First-principles data

Compound  Symmetry  Theory  Result
ordered CsHg$_{0.5}$Zn$_{0.5}$P  C2/m, no. 12  HSE06 hybrid DFT  computed direct gap E$_{g}$^dir 1.65 eV; computed band gap including spin-orbit coupling 1.20 eV; theoretical density 4.38 g/cm^3; E$_{hull}$ (compound itself excluded from the hull) 73 meV atom⁻¹
As1 Cd1 P1  Pna2$_{1}$, no. 33  HSE06 hybrid DFT  computed direct gap E$_{g}$^dir 1.94 eV